DFT results

Compound  Symmetry  Functional  Nearest neighbours (Am–O) [Å]  Nearest neighbours (Th–O) [Å]
Th4AmO10  I4/mmm  r2SCAN  2.38  2.41